Calculated properties

compound; symmetry; functional; bulk modulus [GPa]
Pd7In5; P2/m, No. 10; r²SCAN; 137
Bi4SeS2; R-3m, No. 166; r2SCAN+rVV10; 39
Mn2V3Sb(PO4)6; P1, No. 1; r2SCAN+U; 141
Cs4CI3; R-3m, No. 166; r²SCAN; 10
PbSnNb2S4; P3m1, No. 156; r²SCAN; 49
Ti2MoPt; Fm-3m, No. 225; r²SCAN; 208
SrAu3Si; P4/nmm, No. 129; r²SCAN; 88
MnZn8; I4/mmm, No. 139; r²SCAN; 91
CeIr2B2C; I4/mmm, No. 139; r²SCAN; 238
VCrGeC; P-3m1, No. 164; GGA-PBEsol; 210
Sc2CoGeSi; C2/m, No. 12; r²SCAN; 116
Li2BaZrO4; I-42m; GGA-PBEsol; 74
SrCaCd2Sn2; P3m1, No. 156; r²SCAN; 44
InAlSe3; R32; GGA-PBEsol; 72
SrSc2O4; Pnma, No. 62; r²SCAN; 155
Mg3NiAg2In3; P-62m, No. 189; r²SCAN; 72